crystal & space group & case & functional & remark & result \\
\hline
SnGa$_{2}$FeO$_{6}$ & P1 & - & r2SCAN+U & - & mean Bader effective charge Q$_{B}$ of Fe 1.49 e; mean Bader effective charge Q$_{B}$ of Ga 1.99 e; mean Bader effective charge Q$_{B}$ of Sn 2.54 e; mean Bader effective charge Q$_{B}$ of O -1.33 e \\
double perovskite barium indium tantalate & - & - & AMSET without the carriers' screening of phonons (r2SCAN's bands fitted to HSE06's, with spin-orbit coupling) & - & AMSET hole drift mobility at T = 900 K 1 cm²/Vs; AMSET power factor S²σ at optimal hole doping at 900 K 6.7 μW/(cm K²); AMSET-predicted Seebeck coefficient α at n$_{h}$ = 10¹⁹ cm⁻³ and T = 900 K 660 μV/K; dimensionless figure of merit at 900 K, optimized over hole concentration, for an assumed phonon thermal conductivity 0.54; hole drift mobility along the second-best axis at T = 900 K from AMSET 1 cm²/Vs; polar optical phonon scattering rate of holes in the pure crystal at 900 K 1101.5 per ps \\
C$_{12}$H$_{8}$Cl$_{2}$FeN$_{4}$ & P2$_{1}$/c & - & r2SCAN+rVV10 & - & average on-site plus induced spin moment μ$_{s}$ per Fe 4 Bohr magnetons \\
Al$_{3}$Ni$_{2}$Mn & P4/mmm & - & r²SCAN & - & shear modulus 79 GPa; Young's modulus (Y) 196 GPa \\
Cr2NiBaO8 & R-3, No. 148 & - & r2SCAN+U & - & electron occupation of the 5p subshell per barium atom 5.9; centroid of the occupied Ba 5p PDOS (E$_{VBM}$ = 0) -10.64 eV; electron occupation of the 3d subshell per nickel atom 8.1; centroid of the occupied Ni 3d PDOS (E$_{VBM}$ = 0) -2.32 eV; electron occupation of the 3d subshell per chromium atom 3.9; centroid of the occupied Cr 3d PDOS (E$_{VBM}$ = 0) -3.93 eV \\
Ga$_{2}$MgBa$_{2}$P$_{4}$ & C2/m & - & r2SCAN + SOC & The undoped crystal's own electrons and holes change the coefficient by 10 μV/K or more up to 10¹⁹ per cm³ at 600 K and up to 10²⁰ at 900 K, and the second set's often at heavier doping and lower temperature too. Those values, of which some even have their sign reversed, hang on the gap, and on giving electrons and holes the same relaxation time. r2SCAN usually makes a gap too narrow. HSE06 gives these bands a gap of 0.91 eV & intrinsic S at T = 300 K along the principal axis with the smallest σ -354 μV/K; intrinsic S at T = 600 K along the principal axis with the smallest σ -192 μV/K; intrinsic S at T = 900 K along the principal axis with the smallest σ -122 μV/K \\
barium calcium tungstate & I4/m & $\mathrm{Ca_{Ba}}$ center & DD-RSH-CAM & further charges may be stable & transition level (2+/0) above E$_{v}$ 1.73 eV; transition level (2+/0) below E$_{c}$ 3.85 eV \\
orthorhombic YF3 & Pnma & O on F's site, site 4c at 0.48 0.25 0.91 & r2SCAN with HSE06 band edges & - & no-phonon line energy for electron trapping by the defect in charge state 0 6.07 eV; Franck-Condon shift d$_{FC}$ for capture of an electron by a center of charge 0 1.83 eV; mean phonon energy ħω for electron capture at q = 0 40 meV; lower bound on the HR factor for electron capture at charge 0 46.1; luminescence band maximum for radiative capture of an electron by the defect with charge 0 4.24 eV \\
MoSc$_{2}$O$_{6}$ & P4$_{2}$/mnm & - & r2SCAN+rVV10 & - & shear modulus 88 GPa; Young's modulus (Y) 230 GPa \\
amorphous Al2O3 & - & Br on O's site, mean over sites & HSE06 & this method failed its lab check; a learned potential made the glass; the carrier often lies away from the defect & donor level (+/0) above E$_{v}$ 5.10 eV; donor level (+/0) below E$_{c}$ 0.36 eV; acceptor level (0/-) above E$_{v}$ 4.55 eV; acceptor level (0/-) below E$_{c}$ 0.91 eV; transition level (+/-) above E$_{v}$ 4.83 eV; transition level (+/-) below E$_{c}$ 0.64 eV \\
Cu3AsS4 & Pmn21 & As on Cu's site, site 2a at 0 0.16 0, in the growth that favours it most & r2SCAN with HSE06 band edges & further charges may be stable & formation energy (charge 0, Fermi level at VBM) 2.11 eV \\
C$_{3}$H$_{10}$Cl$_{5}$Hg$_{2}$N & P-1 & - & r2SCAN+rVV10 & - & energy above the ground-state hull 62 meV/atom; cohesive energy E$_{c}$ 3.30 eV/atom; volumetric mass density 3.48 g/cm³; DFT+SOC formation energy -0.472 eV/atom \\
film of tetragonal Nb$_{5}$Te$_{4}$(100) on monoclinic As$_{2}$Te$_{3}$(001) & - & - & r2SCAN+rVV10 & - & smallest cross-interface atomic separation 2.66 Å; potential step due to the interface dipole -0.47 eV \\
NpNa$_{2}$RbBr$_{6}$ & R3 & - & r2SCAN+rVV10 & - & volume per atom 33.8 A^3/atom \\
orthorhombic BiSbSe3 & Pnma & (301) surface & r2SCAN+rVV10 & - & γ$_{surf}$ 0.31 J m⁻² \\
TiCr$_{2}$Li$_{3}$Se$_{6}$ & C2/m & - & r2SCAN shifted to the HSE06 gap & - & static index of refraction (electronic only) 2.88; optical permittivity ε$_{opt}$ 8.31; refractive index at 589 nm 3.04; birefringence in the long-wavelength limit 0.400; birefringence Δn at 589 nm 0.662; direct absorption edge (α = 1 μm⁻¹) 1.56 eV \\
NbTmBa$_{2}$O$_{6}$ & Fm-3m & $\mathrm{Ti_{Nb}}$ center & HSE06 & 4f levels left out & transition level (+/-) above E$_{v}$ 0.94 eV; transition level (+/-) below E$_{c}$ 3.56 eV \\
chalcopyrite AgInSe2 & I-42d & - & r2SCAN+rVV10 with HSE06 band edges & - & Fermi-level limit for hole doping measured upward from the top of the valence band -0.02 eV; E$_{C}$ − E$_{F}$ at the n-type dopability limit -0.13 eV \\
Ca$_{2}$NaCl$_{5}$ & Cmcm & - & r2SCAN+rVV10 & - & electron occupation of the 3p subshell per chlorine atom 5.8; centroid of the occupied Cl 3p PDOS (E$_{VBM}$ = 0) -1.23 eV \\
B1 magnesium oxide & - & ($\mathrm{Li_{Mg}}$ + $\mathrm{Na_{Mg}}$) complex & PBE0 & - & E$_{b}$ ($\mathrm{Li_{Mg}}$[0] + $\mathrm{Na_{Mg}}$[0] -> ($\mathrm{Li_{Mg}}$–$\mathrm{Na_{Mg}}$)[0], > 0 is attractive) 0.53 eV; E$_{b}$ ($\mathrm{Li_{Mg}}$[0] + $\mathrm{Na_{Mg}}$[-] -> ($\mathrm{Li_{Mg}}$–$\mathrm{Na_{Mg}}$)[-], > 0 is attractive) 0.20 eV; E$_{b}$ ($\mathrm{Li_{Mg}}$[-] + $\mathrm{Na_{Mg}}$[-] -> ($\mathrm{Li_{Mg}}$–$\mathrm{Na_{Mg}}$)[2-], > 0 is attractive) -0.46 eV \\
RuNiZr$_{2}$Sb$_{2}$ & I-42d & - & r2SCAN + SOC & The undoped crystal's own electrons and holes change the coefficient by 10 μV/K or more up to 10¹⁸ per cm³ at 600 K and up to 10¹⁹ at 900 K, and the second set's often at heavier doping and lower temperature too. Those values, of which some even have their sign reversed, hang on the gap, and on giving electrons and holes the same relaxation time. HSE06 gives these bands a gap of 0.83 eV & intrinsic carrier concentration at 300 K 1.1e+14 per cm³; intrinsic carrier concentration at 600 K 2.1e+17 per cm³; intrinsic carrier concentration at 900 K 4.1e+18 per cm³ \\
TiIr$_{2}$Ge & I4/mmm & - & r²SCAN & - & real part of the dielectric function at 633 nm 16; optical dielectric constant (imaginary part, 633 nm) 19 \\
Cu3VS4 & P-43m & - & optB88-vdW & - & enthalpy of formation -0.63 eV/atom \\
film of rhombohedral Sb$_{2}$Te$_{3}$(0001) on orthorhombic PtF$_{4}$(100) & - & - & r2SCAN+rVV10 & - & work of interfacial separation 0.74 J m⁻²; smallest cross-interface atomic separation 2.65 Å; potential step due to the interface dipole -4.95 eV \\